compound; symmetry; case; theory; result
CuAu-ordered InAlAs2; P-4m2; Fe on In's site; r2SCAN+rVV10 with HSE06 band edges; "transition level ε(-/0) measured from the VBM 0.85 eV; transition level ε(-/0) measured down from the CBM 0.67 eV"
YLaO2Te; I4mm; electrons; HSE06+SOC; "S at carrier concentration 1e+18 cm⁻³ and T = 900 K -755 uV/K; S at carrier concentration 1e+19 cm⁻³ and T = 900 K -557 uV/K; S at carrier concentration 1e+20 cm⁻³ and T = 900 K -358 uV/K; S at carrier concentration 1e+21 cm⁻³ and T = 900 K -155 uV/K"